First-principles data

r2SCAN gives La8CoRh2Au in P2/m an average Bader volume of La of 29.6 Å^3, an average Bader volume of Co of 29.3 Å^3, an average Bader volume of Rh of 36.0 Å^3 and an average Bader volume of Au of 42.5 Å^3.